Simulation summary

Task: estimate the r2SCAN+U result for monoclinic WVPbO₆ (C2).
Answer: average QTAIM charge of Pb 1.58 e, average QTAIM charge of V 2.22 e, average QTAIM charge of W 3.19 e and average QTAIM charge of O -1.16 e

Task: estimate the r2SCAN+rVV10 result for monoclinic Ir₂PtTe₆ (C2/m).
Answer: average QTAIM charge of Pt -0.46 e, average QTAIM charge of Ir -0.42 e and average QTAIM charge of Te 0.22 e

Task: estimate the r²SCAN result for Pt5InP (P4/mmm).
Answer: average QTAIM charge of Pt -0.30 e, average QTAIM charge of In 1.17 e and average QTAIM charge of P 0.33 e

Task: estimate the r²SCAN result for tetragonal RuNbY₂Si₂ (P-4m2).
Answer: average QTAIM charge of Y 1.48 e, average QTAIM charge of Nb 0.99 e, average QTAIM charge of Ru -0.98 e and average QTAIM charge of Si -1.48 e

Task: estimate the r²SCAN result for Tl2Pd2O7 (Fd-3m).
Answer: average QTAIM charge of Tl 1.65 e, average QTAIM charge of Pd 1.55 e and average QTAIM charge of O -0.92 e

Q: What does r2SCAN+U give for orthorhombic NiRaF₄ (Cmc2₁)?
A: The average QTAIM charge of Ra is 1.78 e, the average QTAIM charge of Ni is 1.48 e and the average QTAIM charge of F is -0.81 e.

Task: estimate the r2SCAN+rVV10 result for monoclinic WNbS₄ (Pm).
Answer: average QTAIM charge of Nb 1.72 e, average QTAIM charge of W 1.46 e and average QTAIM charge of S -0.80 e

Q: What does r2SCAN+rVV10 give for monoclinic GaInZnTe₂Se₂ (C2)?
A: The average QTAIM charge of Zn is 0.69 e, the average QTAIM charge of In is 0.97 e, the average QTAIM charge of Ga is 0.88 e, the average QTAIM charge of Te is -0.50 e and the average QTAIM charge of Se is -0.77 e.

Task: estimate the r²SCAN result for LaMn10Si2 (C2).
Answer: average QTAIM charge of La 1.29 e, average QTAIM charge of Mn 0.07 e and average QTAIM charge of Si -0.97 e

Task: estimate the r²SCAN result for orthorhombic La₃Si₅ (Cmcm).
Answer: average QTAIM charge of La 1.35 e and average QTAIM charge of Si -0.81 e

Q: What does r²SCAN give for ScCuSn (P63mc)?
A: The average QTAIM charge of Sc is 1.52 e, the average QTAIM charge of Cu is -0.68 e and the average QTAIM charge of Sn is -0.85 e.

Task: estimate the r2SCAN+U result for monoclinic KW₆O₂₂P₂ (Pm).
Answer: average QTAIM charge of K 0.89 e, average QTAIM charge of W 3.12 e, average QTAIM charge of P 3.91 e and average QTAIM charge of O -1.25 e

Task: estimate the r²SCAN result for orthorhombic GaIr₂Zr₂ (Immm).
Answer: average QTAIM charge of Zr 1.68 e, average QTAIM charge of Ir -1.79 e and average QTAIM charge of Ga 0.23 e

Q: What does r²SCAN give for Hf4C2BiP (P-6m2)?
A: The average QTAIM charge of Hf is 1.76 e, the average QTAIM charge of C is -2.26 e, the average QTAIM charge of Bi is -0.92 e and the average QTAIM charge of P is -1.62 e.

Task: estimate the r2SCAN+rVV10 result for triclinic CePbLi₂Cl₈ (P-1).
Answer: average QTAIM charge of Li 0.90 e, average QTAIM charge of Pb 1.36 e, average QTAIM charge of Ce 2.21 e and average QTAIM charge of Cl -0.67 e

Task: estimate the r2SCAN+rVV10 result for orthorhombic Fr₂PoSe₂ (Cmc2₁).
Answer: average QTAIM charge of Fr 0.78 e, average QTAIM charge of Po 0.32 e and average QTAIM charge of Se -0.94 e